| Formula | Symmetry | Functional | Remark | Result |
|---|---|---|---|---|
| chalcopyrite AgInTe2 | - | DFT (PBE) | - | unit cell volume (Z = 4) 570.3 Å³; volume per atom 35.65 Å³ |
| CePt2 | Fd-3m | DFT (r2SCAN) | - | cell volume (24 atoms) 467.5 Å³; volume per atom 19.48 Å³ |
| orthorhombic CaY2BeO5 | #33 | PBE0 | - | cell volume 400.0 Å³; number of atoms in the cell 36; volume per atom 11.11 Å³ |
| Cs2Pt3PaO12 | R-3m | DFT (r2SCAN) | - | volume of the conventional unit cell (hexagonal axes) 862.4 Å³; number of formula units Z 3; volume per atom 15.97 Å³ |
| orthorhombic AlAsO4 | #20 | DFT-LDA | - | cell volume V (24 atoms) 339.6 Å³; volume per atom 14.15 Å³ |
| rhombohedral CsTmO2 | #166 | HISS | - | unit cell volume (hexagonal axes) 213.8 Å³; number of formula units Z 3; volume per atom 17.82 Å³ |
| MoB-type WB | - | DFT (r2SCAN) | - | unit cell volume (Z = 8) 165.9 Å³ |
| monoclinic Cu3PS4 | #6 | DFT (PBEsol) | - | unit-cell volume 137.5 Å³; number of formula units Z 1 |
| tetragonal ordered Mg1.5Cd1.5As2 | #111 | PET-OMat-S (machine-learned potential) | - | unit cell volume (10 atoms) 255.8 Å³ |
| monoclinic NdBiO2Te | #11 | MACE-MPA-0 (machine-learned potential) | - | unit cell volume 226.9 Å³; number of atoms in the cell 10 |
| orthorhombic Fe4CoNiSn6 | #71 | DFT (r2SCAN) | doubtful | unit cell volume 435.5 Å³; number of atoms in the cell 24 |
| orthorhombic YMg4Ir | #51 | DFT (r2SCAN) | - | cell volume V 265.3 Å³; number of formula units Z 2; volume per atom 22.11 Å³ |
| ε-Fe2N-type V2C | - | r2SCAN+SOC | - | conventional cell volume 97.22 Å³; number of formula units Z 3 |
| 2H-WSe2 | P63/mmc | MACE-MPA-0+D3(BJ) (machine-learned potential) | - | cell volume V 123.6 Å³; number of atoms in the cell 6; volume per atom 20.60 Å³ |
| monoclinic RbCeGaS4 | #11 | r2SCAN+rVV10 | - | unit cell volume (14 atoms) 359.5 Å³ |
| orthorhombic K2AuP | #63 | DFT (PBEsol) | - | cell volume (16 atoms) 436.5 Å³ |